trigonal Ru3P2 [P-3m1, #164] by DFT (r2SCAN) → volume of the conventional unit cell (5 atoms) 68.80 Å³
BaO2 [Fm-3m] by optPBE-vdW → volume of the conventional unit cell (12 atoms) 242.6 Å³
tetragonal Ca3Hg2 [P4/mbm, #127] by DFT-PBE → volume of the conventional unit cell 309.0 Å³, number of formula units Z 2
orthorhombic MgNb2O5 [Cmcm, #63] by r²SCAN+rVV10 → volume of the conventional unit cell (Z = 4) 446.6 Å³
monoclinic HfZrS3Se [Cm, #8] by r²SCAN+D3(BJ)-ATM → volume of the conventional unit cell 282.4 Å³, number of formula units Z 2
CaZrN2 [R-3m] by SevenNet-0 (machine-learned potential) → volume of the conventional unit cell (hexagonal axes) 162.5 Å³, number of formula units Z 3
LiLa3HfTiO9 [P-1] by DFT (r2SCAN) → volume of the conventional unit cell 383.7 Å³, number of formula units Z 2
cubic MgPd2Cu [Fm-3m, #225] by HISS+SOC → volume of the conventional unit cell 230.9 Å³, number of formula units Z 4, volume per atom 14.43 Å³